First-principles data

cubic ordered In0.25Ga0.75Sb [P-43m], at 600 K / r2SCAN+rVV10 / median mean free path of heat-carrying phonons: 100 nm / median group velocity of heat-carrying phonons: 2.1 km s⁻¹ / median τ of heat-carrying phonons: 41 ps
Ruddlesden–Popper Ba3Sn2O7 / r2SCAN+rVV10 / crystal density: 6.89 g/cm³ / E_hull (compound itself excluded from the hull): -1 meV/atom / atomisation energy per atom: 5.44 eV atom⁻¹
monoclinic Hf2Fe2Si2C [C2/m] / r2SCAN meta-GGA / C44: 158 GPa / C55: 109 GPa / C66: 106 GPa / C15: 18.9 GPa / C25: 2.4 GPa / C35: -18.6 GPa
EuNpO3 [Pnma] / r2SCAN+U / electric field gradient (EFG) V_zz at europium nuclei: -14.5 ×10²¹ V/m² / EFG asymmetry parameter η at the Eu site: 0.69 / abs(C_Q) for Eu: 316 MHz / highest Eu NQR frequency: 88.1 MHz
orthorhombic Sc2ZrF11 [Ibam] / r2SCAN meta-GGA / energy above the convex hull: 70 meV/atom / atomisation energy per atom: 5.49 eV atom⁻¹ / crystal density: 3.44 g/cm³
SnPtS2Se2 [Cm] / rVV10 / Hill-averaged shear modulus G_H: 21.36 GPa / modulus of elasticity (Hill average): 54.48 GPa / VRH Poisson's ratio: 0.275
antiperovskite Nd3InC, p-type transport / r2SCAN + SOC (remark: The undoped crystal's own electrons and holes change the coefficient by 10 μV/K or more up to 10²¹ per cm³ at 300 K, up to 10²¹ at 600 K and up to 10²¹ at 900 K, and the second set's often at heavier doping and lower temperature too. Those values hang on the overlap, and on giving electrons and holes the same relaxation time. r2SCAN can close a real gap. In the DFT code and without spin-orbit coupling, HSE06 gives these bands no gap) / maximum power factor per unit relaxation time (PF/τ) at 300 K: 13 ×10¹⁰ W/(m K² s) / maximum power factor per unit relaxation time (PF/τ) at 600 K: 29 ×10¹⁰ W/(m K² s) / maximum power factor per unit relaxation time (PF/τ) at 900 K: 34 ×10¹⁰ W/(m K² s)
tetragonal Mn2Co4SiP [P4/mmm] / r2SCAN meta-GGA / shear modulus: 111 GPa / elastic modulus (E): 288 GPa
tetragonal BaCe2CoS5 [I4/mcm] / r2SCAN meta-GGA / energy above the convex hull: 0.0 meV/atom / atomisation energy per atom: 5.30 eV atom⁻¹ / crystal density: 5.01 g/cm³
trigonal RhSi2O(PO4)3 [P321] / r2SCAN meta-GGA / refractive index n_⊥ for polarisation normal to c: 1.634 / refractive index n_c (E ∥ c): 1.675
Zr4N4SeBr2 [R-3m] / r2SCAN+D4 / formation energy from the elements: -1.94 eV atom⁻¹
demartinite (potassium hexafluorosilicate), (21-30)-oriented surface, outermost layer F, subsurface F, half a plane of F, half a plane of K, half a plane of F, F, KSi and F / r2SCAN meta-GGA / out-of-plane displacement of outer fluorine atoms (positive away from the slab centre): -0.15 Å
BaCu2P4 [Fddd] / r2SCAN meta-GGA / mean Bader atomic volume of barium: 24.8 Å³ / mean Bader atomic volume of copper: 13.9 Å³ / mean Bader atomic volume of phosphorus: 19.7 Å³
orthorhombic Rb2KAlO3 [Cmme] / HSE06 hybrid DFT / computed E_g^dir: 4.60 eV
TiRu (111)/Mo (111) junction, lattice match 2 / r2SCAN+rVV10 / ideal work of separation (W_sep): 6.53 J/m² / shortest film–substrate distance: 2.65 Å / contact potential difference (CPD): 0.293 eV
orthorhombic AgAu4Ge [Amm2] / r2SCAN meta-GGA / silver 4d density of states at the Fermi energy per eV per silver atom: 0.041 / gold 5d density of states at the Fermi energy per eV per gold atom: 0.079 / germanium 4s density of states at the Fermi energy per eV per germanium atom: 0.086 / germanium 4p density of states at the Fermi energy per eV per germanium atom: 0.38